Within r2SCAN, Al₄NiEuSi₂ (space group P4/mmm, #123) is found to have a Eu local moment of 6.77 Bohr magnetons.
Within r2SCAN, Li4Np3VSe8 (space group R-3m) is found to have a Np local moment of 3.55 Bohr magnetons and a V local moment of 2.50 Bohr magnetons.
Within r2SCAN+U+rVV10, VLiNaBr₆ (space group C2, #5) is found to have a V local moment of 1.14 Bohr magnetons.
Within r2SCAN, MnFe6Ge6 (space group Immm) is found to have a Mn local moment of 3.97 Bohr magnetons.